According to r²SCAN+rVV10, monoclinic ScSbS3 (P21/m) has a maximum phonon frequency of 356 1/cm, a highest longitudinal-optic mode frequency at the Brillouin zone centre of 356 1/cm, an average phonon frequency of 197 1/cm, a Debye temperature from the mean phonon frequency of 378 K, a largest gap in the phonon spectrum of 0 1/cm and an E_ZPE of 36.7 meV/atom.